- Cs2SeS in P21/c: r2SCAN net magnetic moment 0.00 μB/formula unit